Simulation summary

Formula, Space group, Method, Result
Y6Pd13Al4, Im-3m, r²SCAN, closest Pd–Al contact distance 2.57 Å; closest Y–Pd contact distance 2.85 Å
Y4AsP3, Cmmm, r²SCAN, closest Y–P contact distance 2.84 Å; closest Y–As contact distance 2.88 Å
C4H8ClN5, P-1, r2SCAN+rVV10, closest H–N contact distance 1.02 Å; closest C–H contact distance 1.09 Å; closest C–N contact distance 1.31 Å; closest H–Cl contact distance 2.08 Å
Sr2SmCu2GaO7, Ima2, r2SCAN+U, closest Ga–O contact distance 1.83 Å; closest Cu–O contact distance 1.94 Å; closest Sm–O contact distance 2.42 Å; closest Sr–O contact distance 2.46 Å
FeNi12Sn3, P4/mmm, r²SCAN, closest Fe–Ni contact distance 2.46 Å; nearest-neighbour spacing d(Ni–Ni) 2.46 Å; closest Ni–Sn contact distance 2.59 Å
HfTiMn, Imma, r²SCAN, closest Ti–Mn contact distance 2.65 Å; closest Hf–Mn contact distance 3.07 Å
pyrite-type MgO2, -, r²SCAN, nearest-neighbour spacing d(O–O) 1.49 Å; closest Mg–O contact distance 2.08 Å
BaCuZn2, R-3m, r²SCAN, closest Cu–Zn contact distance 2.52 Å; closest Ba–Zn contact distance 3.32 Å
Ce2H2BrCl3, P3m1, r2SCAN+rVV10, closest Ce–H contact distance 2.30 Å; closest Ce–Cl contact distance 2.89 Å; closest H–Br contact distance 3.01 Å
C12H28BrN, I-4, r2SCAN+rVV10, closest C–H contact distance 1.09 Å; closest C–N contact distance 1.51 Å; closest H–Br contact distance 2.81 Å
TlCr2PaO8, C2/m, r²SCAN, closest Cr–O contact distance 1.59 Å; closest Pa–O contact distance 2.13 Å; closest Tl–O contact distance 2.99 Å
MgRuIrSn, F-43m, r²SCAN, closest Mg–Ir contact distance 2.72 Å; closest Mg–Ru contact distance 2.72 Å; closest Ru–Sn contact distance 2.72 Å